| formula | space group | system | functional | formation enthalpy [eV atom⁻¹] | experiment |
|---|---|---|---|---|---|
| B2CoMo | Pnma | - | r²SCAN | -0.4 | - |
| NaN3 | C2/m | - | r2SCAN+rVV10 | -0.2 | NaN3 (R-3m): formation enthalpy = 21 kJ/mol |
| YTaMo4 | F-43m | - | GGA-PBE | 0.1 | - |
| KRe2ON3 | Pm | no spin | r2SCAN+rVV10 | -0.7 | - |
| KFe2TcS4 | Cm | - | r2SCAN+rVV10 | -0.7 | - |
| BaSrTh2O6 | R3 | - | r²SCAN | -3.6 | - |
| Br5Cs2Pd | P4/mmm | - | HSEsol | -1.2 | - |
| A15 Mo3Sn | Pm-3n | - | GGA-PBE | 0.1 | - |
| CaClF2Li | P4/nmm | - | r²SCAN | -3.3 | - |
| Ce2CrMoO6 | P2_1/c | - | r²SCAN | -2.9 | - |
| Ca3Cs2Sb4Sn | P4_2/mcm | - | GGA-PBE | -0.7 | - |
| Be3I2Te2 | P-4m2 | - | r2SCAN+rVV10 | -0.5 | - |
| CaNiO6Se2 | P-1 | - | r2SCAN+U | -1.6 | - |
| Na5Hg3 | P63/mcm | - | GGA-PBE | -0.2 | - |
| Co2Si2TiW | I-42d | treated as non-magnetic | r²SCAN | -0.5 | - |
| As2GeHfTe6 | Cm | - | r2SCAN+rVV10 | -0.3 | - |
| Li2ClBr | P3m1 | - | GGA-PBEsol | -1.8 | - |
| FK2Ni2Te2 | I4/mmm | - | r2SCAN+rVV10 | -0.9 | - |
| GeLiSbTe3 | P3_1 | - | r2SCAN+rVV10 | -0.3 | - |
| Se4SrW | I4_1/a | - | GGA-PBE | -0.8 | - |
| Na2Pt3Si5 | Ibam | - | r²SCAN | -0.5 | - |
| CaGe2 | P-3m1 | - | r2SCAN+D3(BJ) | -0.6 | - |
| CaSe4Y2 | I-42d | - | GGA-PBE | -1.9 | - |
| HSiY | I4_1/amd | - | r²SCAN | -0.8 | - |